Calculated properties

Compound	Symmetry	Method	E_surf [J/m2]
(20-21) Sc2In3Al3S12 surface	P312	DFT (r2SCAN)	0.35